First-principles data

## Cu$_2$S$_4$SiZn (Pmn2$_1$, No. 31)
r²SCAN results
ΔH$_f$: -0.68 eV per atom

## N$_3$PZn$_2$ (Cmc2$_1$, No. 36)
r²SCAN+rVV10 results
ΔH$_f$: -0.60 eV per atom

## FePt$_8$ (I4/mmm, No. 139)
HSE results
remark: doubtful: it includes the strain energy of another functional's geometry
ΔH$_f$: -0.27 eV per atom

## Rb3UF8 (I4/mmm)
r²SCAN+U results
ΔH$_f$: -3.46 eV per atom

## SrC2 (C2/m)
r²SCAN results
ΔH$_f$: -0.14 eV per atom
measured: SrC2 (I4/mmm): formation enthalpy = -18 kcal/mol, or -0.26 eV/atom (298 K)

## Co$_6$Ge$_6$Li (P6/mmm, No. 191)
r²SCAN results
ΔH$_f$: -0.11 eV per atom

## CdHg$_3$Se$_8$Sn$_4$ (R3m, No. 160)
BEEF-vdW results
ΔH$_f$: -0.20 eV per atom

## La$_2$SrZn (P4/mmm, No. 123)
r²SCAN results
ΔH$_f$: -0.11 eV per atom

## 1T-CrSe$_2$
r²SCAN+rVV10 results
ΔH$_f$: -0.65 eV per atom

## Sb$_4$Te (P$\bar{3}$m1, No. 164)
r²SCAN+D4 results
ΔH$_f$: -0.01 eV per atom

## β1-Cu3Al (Fm-3m)
MS2 results
remark: doubtful: it includes the strain energy of another functional's geometry
ΔH$_f$: -0.19 eV per atom
measured: Cu3Al (phase not stated): formation enthalpy = -16.8 kcal/mol (298 K)

## Tb2SiO4Se (Pbcm)
r²SCAN results
ΔH$_f$: -3.32 eV per atom

## GaRhSr (Pnma, No. 62)
r²SCAN results
ΔH$_f$: -0.60 eV per atom

## CGe$_8$Si (Imm2, No. 44)
r²SCAN results
ΔH$_f$: 0.26 eV per atom

## NbRbSe$_3$ (Cmc2$_1$, No. 36)
r²SCAN+rVV10 results
ΔH$_f$: -1.12 eV per atom

## NiPS$_4$ (P$\bar{1}$, No. 2)
r²SCAN+rVV10 results
ΔH$_f$: -0.24 eV per atom

## MnAl2H5 (I4mm)
r²SCAN results
ΔH$_f$: -0.04 eV per atom

## I$_6$InNa$_2$Y (R3, No. 146)
DFT-LDA results
ΔH$_f$: -1.57 eV per atom

## MoNi$_2$S$_5$ (P3m1, No. 156)
r²SCAN+rVV10 results
ΔH$_f$: -0.59 eV per atom

## H$_8$MnN$_4$Na$_2$ (P2$_1$/c, No. 14)
r²SCAN results
ΔH$_f$: -0.40 eV per atom

## FeRu$_2$Sc$_3$ (Cmmm, No. 65)
GGA-PBEsol results
ΔH$_f$: -0.35 eV per atom

## C$_4$H$_8$Cl$_2$CoO$_2$ (C2/c, No. 15)
r²SCAN+rVV10 results
ΔH$_f$: -0.48 eV per atom

## Li2BaTiO4 (I-42m)
GGA-PBEsol results
ΔH$_f$: -2.71 eV per atom

## Sr2Pt4SnGeSi2 (P-4m2), 1 + 1 superlattice
WC results
remark: doubtful: it includes the strain energy of another functional's geometry
ΔH$_f$: -0.88 eV per atom